DFT results

hexagonal Na3Sb [P63/mmc] was studied in revPBE+D3, where its E_f equals -0.45 eV/atom. Measurements on it find a formation enthalpy of -227 kJ/mol (hexagonal, 298 K).
Ca11Re4O24 [I41, tetragonal] was studied in r²SCAN, where its modulus of elasticity in shear equals 47.5 GPa, its tensile modulus equals 123 GPa, its Poisson ratio equals 0.29, its density equals 5.27 g/cc and its bulk modulus equals 92.4 GPa.
Within r2SCAN+rVV10, In8Te12S3 [C2/c, monoclinic] is found to have a me* (DOS) of 1.1 m0, an electron effective density of states (Nc) at 300 K of 2.9e+19 cm⁻³, a ΔE to next CB of 0.00 eV, a hole eff. mass of 0.49 m0, a mh* (DOS) of 2.9 m0 and an effective DOS Nv (T = 300 K) of 1.3e+20 cm⁻³.
BaEr4Si5O17 [P21/m, monoclinic] was studied in r2SCAN shifted to the HSE06 gap, where its long-wavelength refractive index equals 1.71, its high-frequency dielectric constant ε∞ equals 2.92, its 589 nm refractive index equals 1.73, its zero-frequency electronic birefringence Δn(0) equals 0.024, its refractive-index anisotropy at 589 nm equals 0.025 and its Abbe number (νd) equals 67.
Within r²SCAN, Sc2CuAl9 [P4/mmm, tetragonal] is found to have a principal EFG component Vzz at the Sc site of 0.07 ×10²¹ V/m², an asymmetry parameter η of the Sc EFG tensor of 0.00, a Sc quadrupolar coupling constant CQ (absolute value) of 0.382 MHz, a highest Sc NQR frequency of 0.082 MHz, a principal EFG component Vzz at the Cu site of 0.98 ×10²¹ V/m² and an asymmetry parameter η of the Cu EFG tensor of 0.00.
Within r2SCAN+rVV10, C10H8MnO6 [C2/c, monoclinic] is found to have a convex hull distance ΔE_hull of 239 meV per atom, an energy of cohesion of 5.19 eV/atom and a density of 1.84 g/cc.
Within r²SCAN, Y3Ni6Sn5 [Immm] is found to have a per-atom electron population of the occupied Sn(5p) states of 3.0 and a Sn 5p-band center vs. EF (occupied states) of -3.22 eV.
Within LAK, Ba2CaWO6 [I4/m, tetragonal] (remark: doubtful: it includes the strain energy of another functional's geometry) is found to have an E_f of -3.13 eV/atom.
LaPd4In8 [I4/mmm, tetragonal] was studied in r²SCAN, where its per-atom electron population of the occupied In(5s) states equals 1.0, its In 5s-band center vs. EF (occupied states) equals -6.04 eV, its per-atom electron population of the occupied In(5p) states equals 2.0 and its In 5p-band center vs. EF (occupied states) equals -3.57 eV.
CaTaSbO6 [P-31c, trigonal] (at 300 K) was studied in r²SCAN, where its cutoff frequency for 50% of the phonon heat transport in 100 nm grains equals 79 1/cm and its cutoff frequency for 90% of the phonon heat transport in 100 nm grains equals 213 1/cm.
Within r²SCAN, Li4Pt3Si [R32, rhombohedral] is found to have a stiffness coefficient c11 of 128 GPa, a stiffness coefficient c12 of 62.7 GPa, a stiffness coefficient c13 of 61.9 GPa, a stiffness coefficient c33 of 273 GPa, a stiffness coefficient c44 of 34.4 GPa and a stiffness coefficient c14 of 8.6 GPa.
Within r²SCAN, a dilute P impurity in Ta3Ge [I-4, tetragonal] (remark: it replaces Ge) is found to have an enthalpy of solution at saturation of 0.09 eV and a ΔV of -4.3 Å³ per solute atom.
Mg15ZnO16 [P4/mmm] (at 300 K) was studied in r²SCAN, where its cutoff frequency for 50% of the phonon heat transport in 100 nm grains equals 233 1/cm and its cutoff frequency for 90% of the phonon heat transport in 100 nm grains equals 437 1/cm.
Within r²SCAN, YO(OH) [P21/m, monoclinic] is found to have an rms atomic displacement of yttrium per Cartesian direction at 298 K of 0.066 angstrom, an rms atomic displacement of oxygen per Cartesian direction at 298 K of 0.085 angstrom and an rms atomic displacement of hydrogen per Cartesian direction at 298 K of 0.227 angstrom.
A random solid solution of Ru0.75Cr0.25Si [P213, cubic] was studied in r²SCAN, where its enthalpy of mixing equals -15.9 meV per atom, its alloy interaction parameter equals -0.169 eV per shared site, its density equals 7.52 g/cc and its excess volume relative to Vegard's law equals 0.4 %.
ScZrMnNi3 [R3m] was studied in r2SCAN with spin–orbit coupling, where its orbital moment per Ni atom (M ∥ a) equals 0.020 μB.
Within r²SCAN, CaRh3Sn2 [P6mm, hexagonal] (remark: metallic, and in good metals electrons carry most of the heat) is found to have a ratio of bulk to shear moduli (K/G) of 1.91, a compressional wave velocity of 4.97 km s⁻¹, a transverse speed of sound of 2.76 km s⁻¹, a Debye sound velocity vD of 3.07 km s⁻¹, a TD of 337 K and a κph,min of 0.79 W/(m K).
Within r²SCAN, Co2RuAl3 [P4/mmm] is found to have a R at λ = 450 nm of 40 %, a R at λ = 550 nm of 49 %, a R at λ = 633 nm of 53 % and a R at λ = 650 nm of 53 %.
Within r²SCAN, CaPt2GeSi [P4/nmm] is found to have an E_f of -0.92 eV/atom.
Within r2SCAN+rVV10, CsRb5Bi2 [P3m1] is found to have a bulk elastic modulus of 11 GPa.
Within r2SCAN+rVV10 shifted to the HSE06 gap, TlPbYCl6 [P-31c] is found to have a refractive index perpendicular to the c axis at 589 nm of 1.93 and a refractive index along the c axis at 589 nm of 1.88.
Ba4Zr3O10 [I4/mmm] was studied in r²SCAN, where its effective mass of conduction electrons within the a–b plane equals 0.38 m0.
Within r²SCAN, the (111) surface plane of L12 Ni3Pd [Pm-3m, cubic] (outermost layer Ni3Pd, subsurface Ni3Pd) is found to have a tensile surface stress τ averaged over in-plane directions of 1.6 N/m.
Se vacancy in wurtzite BeSe [P63mc] was studied in r2SCAN with HSE06 band edges (remark: further charges may be stable), where its unpaired-spin count for q = +2 equals 0.00, its unpaired-spin count for q = +1 equals 1, its unpaired-spin count for q = 0 equals 0.00 and its unpaired-spin count for q = -2 equals 0.00.
Bi4Ge3O12(100)/Ba3GeO(010) was studied in r2SCAN+rVV10, where its work of separation per unit area equals 1.73 J/m^2 and its smallest cross-interface atomic separation equals 2.12 angstrom.
Within r²SCAN, Na3Ga(HPO4)(PO4)(OH) [C2/m] is found to have a stiffness coefficient c46 of -5.2 GPa.
Within r²SCAN, YPdZn4 [Cmcm, orthorhombic] is found to have an E_f of -0.40 eV/atom.
Within r²SCAN, Al4PAsSb2 [I-42m, tetragonal] is found to have an average electron effective mass of 0.32 m0.
Within r2SCAN+rVV10, hexagonal YSi2(11-20)/CdAs2(100) (remark: this method failed a lab check: work of separation) is found to have a work of separation per unit area of 0.922 J/m^2.
Within r²SCAN, melilite-type Sr2ZnGe2O7 is found to have a density of 4.67 g/cc, a ΔE vs. competing phases of -19 meV per atom and an energy of cohesion of 5.12 eV/atom.
Within r²SCAN, Mg11Ni4Ga9 [Cmmm, orthorhombic] is found to have an average volume per atom of 17.1 Å³/atom.
Ag3F5 [C2/m, monoclinic] was studied in r²SCAN, where its ρλ product along the least favorable axis equals 166 ×10⁻¹⁶ Ω m² and its current spin polarization equals -100 %.